Calculated properties

We ran r²SCAN on AsB3O6 (C2) (remark: signs depend on the cell's orientation) and found that its piezoelectric stress coefficient (e34) is -0.91 C/m² and its piezoelectric stress coefficient (e36) is 0.30 C/m².
We ran r²SCAN on La2MgO2Se2 (P-4m2) (remark: signs depend on the cell's orientation) and found that its piezoelectric stress coefficient (e15) is 0.30 C/m² and its piezoelectric stress coefficient (e31) is 0.14 C/m².
We ran r²SCAN on C3GaNSi3 (Pm) (remark: signs depend on the cell's orientation) and found that its piezoelectric stress coefficient (e11) is 0.46 C/m², its piezoelectric stress coefficient (e12) is -0.16 C/m², its piezoelectric stress coefficient (e13) is -0.19 C/m², its piezoelectric stress coefficient (e15) is -0.04 C/m², its piezoelectric stress coefficient (e24) is 0.05 C/m² and its piezoelectric stress coefficient (e26) is -0.05 C/m².
We ran r2SCAN+U and HSE06 on NH4NaMnP2O7·3H2O (Cc) (remark: signs depend on the cell's orientation) and found that its piezoelectric stress coefficient (e11) is -0.10 C/m², its piezoelectric stress coefficient (e12) is 0.06 C/m², its piezoelectric stress coefficient (e13) is 0.03 C/m², its piezoelectric stress coefficient (e15) is 0.03 C/m², its piezoelectric stress coefficient (e24) is -0.05 C/m² and its piezoelectric stress coefficient (e26) is -0.09 C/m².